| Crystal | Space group | Method | Result |
|---|---|---|---|
| TiPtPdAu | I-4m2 | EAM (force field) | unit cell volume 129.1 Å³; number of formula units Z 2 |
| rock-salt LiCl | - | DFT-r2SCAN | unit cell volume 133.1 Å³; number of formula units Z 4 |
| HfNb2B6 | P6/mmm | DFT-r2SCAN | unit cell volume 84.87 Å³; number of formula units Z 1 |
| ZrS2 | P4_2/nmc | PET-MAD-S 1.6 (machine-learned potential) | unit cell volume (Z = 2) 126.7 Å³ |
| CsIrS2 | R3m | optB88-vdW | unit cell volume (hexagonal axes) 273.4 Å³; number of formula units Z 3 |
| KLiBaF4 | Cmcm | DFT-r2SCAN | unit cell volume (28 atoms) 417.2 Å³; volume per atom 14.90 Å³ |
| LiLuSn | F-43m | DFT-r2SCAN | unit cell volume 268.4 Å³; number of atoms in the cell 12 |
| MoSeTe | P-3m1 | rev-vdW-DF2 | unit cell volume (6 atoms) 140.8 Å³; volume per atom 23.47 Å³ |
| Rb2LiGaF6 | Fm-3m | DFT-PBE | unit cell volume 578.4 Å³; number of formula units Z 4; volume per atom 14.46 Å³ |
| Li2SrBr4 | P4_122 | HSEsol | unit cell volume 789.6 Å³; number of formula units Z 4 |
| Ti5Cr | Cmmm | DFT-r2SCAN | unit cell volume 204.2 Å³; number of atoms in the cell 12 |
| W3Au | Fm-3m | PET-OMat-S (machine-learned potential) | unit cell volume (Z = 4) 265.2 Å³ |
| CsMnPO4 | P-3 | DFT-r2SCAN | unit cell volume 243.0 Å³; number of formula units Z 2 |
| KN3 | R-3m | rMS-RPBEl | unit cell volume (hexagonal axes, 12 atoms) 279.0 Å³ |
| RbLiCdS2 | F222 | DFT-HSE06 | unit cell volume 494.2 Å³; number of formula units Z 4 |
| fluorite-type CoSi2 | - | DFT-r2SCAN | unit cell volume 151.5 Å³; number of atoms in the cell 12; volume per atom 12.63 Å³ |
| WSiC2 | R3m | DFT-r2SCAN | unit cell volume (hexagonal axes, Z = 3) 139.4 Å³; volume per atom 11.62 Å³ |
| Na6OSBr2 | Fm-3m | DFT-r2SCAN | unit cell volume (40 atoms) 918.4 Å³ |
| Al2NP | Pmn2_1 | DFT-r2SCAN | unit cell volume (8 atoms) 116.9 Å³ |
| ordered Sc0.625Ga0.375N | P4mm | PET-MAD-S 1.6 (machine-learned potential) | unit cell volume 170.7 Å³; number of atoms in the cell 16; volume per atom 10.67 Å³ |
| stannite Cu2MgSnS4 | - | DFT-r2SCAN | unit cell volume 329.8 Å³; number of atoms in the cell 16 |
| rock-salt AgF | Fm-3m | BLYP | unit cell volume 133.0 Å³; number of atoms in the cell 8; volume per atom 16.63 Å³ |
| NbAgCu4 | F-43m | DFT-PBEsol | unit cell volume (24 atoms) 313.9 Å³ |
| Zr5TlC4Sb | R3m | DFT-r2SCAN | unit cell volume (hexagonal axes, Z = 3) 538.6 Å³; volume per atom 16.32 Å³ |